DFT results

In2C4As2N2H16Se7 in C2/c, No. 15 / r2SCAN with spin-orbit coupling / VB-edge spin splitting Δ_v from r2SCAN: 0.000 meV / coefficient of the k-linear term in the valence-band-edge spin splitting calculated with r2SCAN: 0.00 eV Å / r2SCAN Rashba fraction of the VBM spin texture: 0.00 % / r²SCAN spin-splitting energy ΔE at the CBM: 0.000 meV / r²SCAN linear spin-splitting constant α_CBM: 0.00 eV Å